Computed values

| formula | symmetry | system | functional | binding energy Eb of one inserted He atom [eV] | volume change on inserting one He atom [Å3] | ΔM_tot of the cell on adding one He atom [μ_B] |
|---|---|---|---|---|---|---|
| CaNi3ZnAl | No. 189 | He_i defect | DFT (r2SCAN) | -1.07 | 3.1 | 0.00 |